DFT results

With r2SCAN, we obtain for Y₁₁Nb₃O₂₄ (P1, #1) a ⟨q_Bader⟩(Y) of 2.24 e, a ⟨q_Bader⟩(Nb) of 2.86 e and a ⟨q_Bader⟩(O) of -1.38 e.
Calculations on Co₁₃Ir₂ (P1̄, #2) with r2SCAN yield a ⟨q_Bader⟩(Co) of 0.12 e and a ⟨q_Bader⟩(Ir) of -0.76 e.
With r2SCAN, we obtain for Rh₃PdGe₂ (Pmc2₁, #26) a ⟨q_Bader⟩(Rh) of -0.28 e, a ⟨q_Bader⟩(Pd) of -0.17 e and a ⟨q_Bader⟩(Ge) of 0.51 e.
Calculations on VCoRuRh (Pmmm, #47) with r2SCAN yield a ⟨q_Bader⟩(V) of 1.21 e, a ⟨q_Bader⟩(Co) of -0.01 e, a ⟨q_Bader⟩(Ru) of -0.48 e and a ⟨q_Bader⟩(Rh) of -0.72 e.
Calculations on La₆MgCo₂ (C2/m, #12) with r2SCAN yield a ⟨q_Bader⟩(La) of 0.60 e, a ⟨q_Bader⟩(Mg) of -0.84 e and a ⟨q_Bader⟩(Co) of -1.37 e.
Calculations on CaMg₂Br₆ (C2/m, #12) with r²SCAN+rVV10 yield a ⟨q_Bader⟩(Ca) of 1.54 e, a ⟨q_Bader⟩(Mg) of 1.71 e and a ⟨q_Bader⟩(Br) of -0.83 e.
With r2SCAN, we obtain for LiAc2RuO6 (C2/m) a ⟨q_Bader⟩(Li) of 0.90 e, a ⟨q_Bader⟩(Ac) of 2.29 e, a ⟨q_Bader⟩(Ru) of 2.05 e and a ⟨q_Bader⟩(O) of -1.26 e.
Calculations on Mn₃Ni₁₂Sb (P4/mmm, #123) with r2SCAN yield a ⟨q_Bader⟩(Mn) of 0.68 e, a ⟨q_Bader⟩(Ni) of -0.20 e and a ⟨q_Bader⟩(Sb) of 0.32 e.
With r2SCAN, we obtain for Y₂PdGe₃ (P6/mmm, #191) a ⟨q_Bader⟩(Y) of 1.72 e, a ⟨q_Bader⟩(Pd) of -1.14 e and a ⟨q_Bader⟩(Ge) of -0.77 e.
Calculations on Rb6PbBr8 (R-3) with r²SCAN+rVV10 yield a ⟨q_Bader⟩(Rb) of 0.84 e, a ⟨q_Bader⟩(Pb) of 1.17 e and a ⟨q_Bader⟩(Br) of -0.78 e.
With r2SCAN, we obtain for Ba2Sr2Cu3CoO12 (Pm) a ⟨q_Bader⟩(Ba) of 1.59 e, a ⟨q_Bader⟩(Sr) of 1.64 e, a ⟨q_Bader⟩(Cu) of 1.39 e, a ⟨q_Bader⟩(Co) of 1.76 e and a ⟨q_Bader⟩(O) of -1.03 e.
Calculations on MgSc₂HfS₆ (R3, #146) with r2SCAN yield a ⟨q_Bader⟩(Mg) of 1.71 e, a ⟨q_Bader⟩(Sc) of 1.90 e, a ⟨q_Bader⟩(Hf) of 2.28 e and a ⟨q_Bader⟩(S) of -1.30 e.